When a (110)-oriented surface of Cd3HgTe4 (I-42m) (HgCdTe2-terminated, with Cd2Te2 beneath, from the bulk band edges) is calculated with HSE06 hybrid DFT, the surface electron affinity is 4.50 eV.
When a (100)-oriented surface of lanthanum yttrium sulfide (P21/m) (S-terminated, with Y (out of YS), S (out of YS) and LaS beneath, from the bulk band edges) is calculated with r2SCAN meta-GGA, the surface electron affinity is 4.37 eV.
We ran HSE06 hybrid DFT on a (110) thin film of MnSc2Mg2S6 (about 10 Å thick, orientation given in the ordered crystal's axes, with oxygen in place of the outermost sulfur) and found that its electron affinity is 2.24 eV.
When the (110) surface of Al2SiTe (I-42d) (14.7 Å film) is calculated with HSE06 hybrid DFT, the surface electron affinity is 4.29 eV.